* B20 CoSi: AM05 cell volume V 83.89 Å³, number of atoms in the cell 8
* CdZn3S3Te (space group Cm): r²SCANh cell volume V (16 atoms) 368.6 Å³
* Al2Ga3As2Sb3 (space group R3m, rhombohedral): PET-MAD-S 1.6 (machine-learned potential) cell volume V (hexagonal axes) 792.4 Å³, number of formula units Z 3
* ordered Sn0.5Si2.5N4 (space group F-43m, cubic): HSE06 cell volume V 502.0 Å³, number of atoms in the cell 56, volume per atom 8.965 Å³
* ZnHgSe2 (space group P3m1): PBE0 cell volume V 209.5 Å³, number of formula units Z 2, volume per atom 26.19 Å³
* BeS (space group Cc, monoclinic): r2SCAN cell volume V (160 atoms) 2443 Å³
* LiNO3 (space group R32, rhombohedral): PET-MAD-S 1.6 (machine-learned potential) cell volume V (hexagonal axes, 15 atoms) 151.2 Å³
* B1 CaS: PBE cell volume V (Z = 4) 186.9 Å³, volume per atom 23.36 Å³
* ScB3N4 (space group Pm, monoclinic): sX-LDA cell volume V (8 atoms) 63.03 Å³, volume per atom 7.879 Å³
* SnZnCd2F8 (space group Cmmm, orthorhombic): r2SCAN cell volume V (Z = 2) 359.5 Å³, volume per atom 14.98 Å³
* Cu4MgSb (space group F-43m, cubic): r2SCAN cell volume V 350.9 Å³, number of atoms in the cell 24
* chalcopyrite ZnGeAs2: r2SCAN cell volume V (Z = 4) 361.1 Å³